Simulation summary

With r2SCAN meta-GGA, we obtain for YNiCu4 [P-6m2] an average volume of yttrium atoms by Bader partitioning of 15.0 Å^3, an average volume of nickel atoms by Bader partitioning of 14.0 Å^3 and an average volume of copper atoms by Bader partitioning of 14.1 Å^3.
Calculations on orthorhombic Pt3NiO6 [No. 65] with r2SCAN+U yield a principal EFG component V_zz at the Ni site of 7.66 ×10²¹ V/m², a quadrupole asymmetry parameter for nickel of 0.65, an abs(C_Q) for Ni of 30.0 MHz and a highest Ni NQR frequency of 16.0 MHz.
Calculations on the vacancy–C complex (VO–CN) in sinoite (Si2N2O) with HSE06 hybrid DFT yield an association energy for Fermi level at the valence band maximum (energy cost of separating the pair) of -0.07 eV, an association energy for Fermi level in the middle of the gap (energy cost of separating the pair) of 0.24 eV, an association energy for Fermi level at the conduction band minimum (energy cost of separating the pair) of -0.77 eV and an association energy for neutral pair from neutral constituents (energy cost of separating the pair) of 0.24 eV.
Calculations on Ba4As2ICl [P2/m] with r2SCAN+rVV10 yield a principal EFG component V_zz at the I site of -4.25 ×10²¹ V/m², a quadrupole asymmetry parameter for iodine of 0.32, an abs(C_Q) for I of 70.8 MHz, a highest I NQR frequency of 20.8 MHz, a principal EFG component V_zz at the Cl site of -0.57 ×10²¹ V/m² and a quadrupole asymmetry parameter for chlorine of 0.61.
Calculations on a Li vacancy (VLi) in orthorhombic LiSi2N3 [No. 36] with r2SCAN with HSE06 band edges (remark: further charges may be stable) yield an unpaired-electron count n_unp at a net charge of 0 of 1 and an unpaired-electron count n_unp at a net charge of -1 of 0.00.
With r2SCAN + spin-orbit coupling, we obtain for holes in Al2S3 [R-3c] a maximum S²σ/τ at room temperature of 16 ×10¹⁰ W/(m K² s), a maximum S²σ/τ at 600 K of 42 ×10¹⁰ W/(m K² s) and a maximum S²σ/τ at 900 K of 69 ×10¹⁰ W/(m K² s).
Calculations on LaYO3(100)/PbBi2S4(001) with r2SCAN+rVV10 with HSE06 band edges yield a valence band step from PbBi2S4 to LaYO3 of -1.68 eV.
Calculations on monoclinic AuKBr4 [No. 14] with r2SCAN+rVV10 yield a mean net atomic charge of K from Bader analysis of 0.86 e, a mean net atomic charge of Au from Bader analysis of 0.53 e and a mean net atomic charge of Br from Bader analysis of -0.35 e.
Calculations on cryolite-type TiNa3F6 with r2SCAN+U yield an electron DOS mass m_de of 25 m₀, an electron effective density of states (Nc) at room temperature of 3.1e+21 per cm³, a splitting between the lowest CB and the next like-spin CB of 0.00 eV, an absolute energy difference between the majority- and minority-spin conduction band edges of 0.66 eV, a hole DOS effective mass of 16 m₀ and a N_v at room temperature of 1.6e+21 per cm³.
Calculations on ScMgPd [P-62m] with r2SCAN meta-GGA yield a Sc 3d PDOS at E_F (states/eV/Sc atom) of 1.47 and a Pd 4d PDOS at E_F (states/eV/Pd atom) of 0.13.
Calculations on tetragonal RuMg2Sr3O3 [No. 129] with r2SCAN+rVV10 yield a net magnetization of 0.00 μ_B/atom.
Calculations on tetragonal GaZn2Zr [No. 139] with r2SCAN+SOC yield an electronic density of states near the Fermi level (within about 0.2 eV) of 0.522 states/eV per atom and an average v_F of 6.085 10⁵ m/s.
Calculations on monoclinic NiCoRh8 [No. 10] with v2-sregTM yield an electronic density of states near the Fermi level (within about 0.4 eV) of 1.301 states/eV per atom, a spin polarization near E_F of -6.36 % and a highest spin magnetic moment among all atomic sites of 1.882 Bohr magnetons.
With r2SCAN meta-GGA, we obtain for Ba3Bi2O6 [I4/mmm] a volume per atom of 19.3 Å3/atom.
With LDA+SOC, we obtain for cubic SnMg6SiNF [No. 216] (-1.6% strain applied along the [111] axis) a volume per atom of 15.7 Å3/atom.
Calculations on orthorhombic In6LaBa [No. 25] with r2SCAN meta-GGA yield an ε_2 at 0.5 eV excluding the intraband (Drude) term of 95, an ε_2 at 0.75 eV excluding the intraband (Drude) term of 50, an ε_2 at 1 eV excluding the intraband (Drude) term of 44, an ε_2 at 1.25 eV excluding the intraband (Drude) term of 38, an ε_2 at 1.5 eV excluding the intraband (Drude) term of 30 and an ε_2 at 2 eV excluding the intraband (Drude) term of 23.
With HSE06 + spin-orbit coupling, we obtain for orthorhombic PtSiSb [No. 61] an intrinsic thermopower at room temperature of 348 μV K⁻¹, an intrinsic thermopower at 600 K of 198 μV K⁻¹ and an intrinsic thermopower at 900 K of 132 μV K⁻¹.
Calculations on interstitial S (S_i) in orthorhombic Sb4Se3S3 [No. 26] with r2SCAN+rVV10 with HSE06 band edges yield an E(2+/0) - E_VBM of 0.46 eV, an E_CBM - E(2+/0) of 1.03 eV, an E(0/2−) - E_VBM of 1.08 eV and an E_CBM - E(0/2−) of 0.41 eV.
With r2SCAN meta-GGA, we obtain for tetragonal AgPd6Sb [No. 123] a ΔH_f of -0.23 eV/atom.
With r2SCAN meta-GGA, we obtain for tetragonal In3Pt4Mg [No. 139] an ε_2 at 0.5 eV excluding the intraband (Drude) term of 28, an ε_2 at 0.75 eV excluding the intraband (Drude) term of 17, an ε_2 at 1 eV excluding the intraband (Drude) term of 18, an ε_2 at 1.25 eV excluding the intraband (Drude) term of 17, an ε_2 at 1.5 eV excluding the intraband (Drude) term of 13 and an ε_2 at 2 eV excluding the intraband (Drude) term of 9.6.
Calculations on tetragonal InZnHf2 [No. 123] with r2SCAN meta-GGA yield a worst-axis ρ_0λ of 19.1 ×10⁻¹⁶ Ω m².
With r2SCAN meta-GGA, we obtain for BaIrGe2 [Cmcm] a perceptual lightness L* of 69, a CIE 1976 a* coordinate of 2, a CIELAB b* of 2 and a C* value in CIELAB color space of 3.
With r2SCAN meta-GGA, we obtain for orthorhombic Sc2SiS [No. 63] a Sc 3d PDOS at E_F (states/eV/Sc atom) of 0.72, a Si 3p PDOS at E_F (states/eV/Si atom) of 0.12 and a S 3p PDOS at E_F (states/eV/S atom) of 0.065.
With r2SCAN+rVV10 with HSE06 band edges, we obtain for a BaPd(010)/K2S(111) Schottky contact (remark: this method failed a lab check: a barrier's change between two metals on one substrate) a barrier height Φ_Bn of 0.126 eV and a barrier height Φ_Bp of 3.23 eV.
Calculations on orthorhombic K3AsS4 [No. 62] with r2SCAN+rVV10 yield an elastic stiffness C11 of 36.8 GPa, an elastic stiffness C12 of 17.8 GPa, an elastic stiffness C13 of 11.3 GPa, an elastic stiffness C22 of 34.3 GPa, an elastic stiffness C23 of 12.1 GPa and an elastic stiffness C33 of 33.8 GPa.
With r2SCAN and r2SCAN+rVV10, we obtain for monoclinic AlCdAgTe3 [No. 8] (remark: signs depend on the cell's orientation) a r11 (electronic contribution) of -5.42 pm/V, a r33 (electronic contribution) of 3.81 pm/V, a r31 (electronic contribution) of 2.84 pm/V, a r53 (electronic contribution) of 2.88 pm/V, a r21 (electronic contribution) of 1.71 pm/V and a r62 (electronic contribution) of 1.68 pm/V.
With r2SCAN+rVV10, we obtain for F-43m CuBr(110) on P-4m2 AlInAs2(100) [zincblende (110)], fit 3 (remark: this method missed its lab check) a valence band step from AlInAs2 to CuBr of 0.24 eV and a conduction band step from AlInAs2 to CuBr of -0.02 eV.
Calculations on AlGaAs2(001) [zincblende (100)]/Na2Se(111) with r2SCAN+rVV10 with HSE06 band edges yield a valence band step from Na2Se to AlGaAs2 of 1.07 eV and a conduction band step from Na2Se to AlGaAs2 of -0.13 eV.
With r2SCAN meta-GGA, we obtain for tetragonal AuAgY [No. 107] a mean net atomic charge of Y from Bader analysis of 1.75 e, a mean net atomic charge of Ag from Bader analysis of -0.56 e and a mean net atomic charge of Au from Bader analysis of -1.18 e.
With r2SCAN meta-GGA, we obtain for CaNi5Zn7 [Imm2] a shear modulus G of 53.0 GPa, a Young's modulus (Y) of 139 GPa, a Poisson coefficient of 0.31, a mass per unit volume of 7.48 g/cm3, a bulk modulus under hydrostatic loading of 121 GPa and a universal anisotropy index A^U of 0.76.
Calculations on orthorhombic Nb3Ta2B6 [No. 65] with r2SCAN meta-GGA yield a worst-axis ρ_0λ of 14.7 ×10⁻¹⁶ Ω m².
With r2SCAN meta-GGA, we obtain for TlZr2C MAX phase a plasma energy ħω_p (r2SCAN) of 3.88 eV, a r2SCAN square-wire resistivity ρ (w = 8 nm, T = 300 K) of 22.2 uOhm cm, a ρ_ph(77 K) from Ziman's formula with r2SCAN of 2.05 uOhm cm, a τ_Drude (300 K, r2SCAN) of 21.9 fs, a temperature coefficient of the phonon-limited resistivity at room temperature in r2SCAN of 0.393 % per K and a resistivity anisotropy ρ_max/ρ_min of 6.22.